{"formula": "amorphous SiO2/largely crystalline HfO2 with a layer of Be oxide at 10.9×10¹⁴ cations/cm²", "xc": "r2SCAN with HSE06's opening", "remark": "a learned potential made the glass; this method failed its lab check", "theoretical slab gap [eV]": 4.935}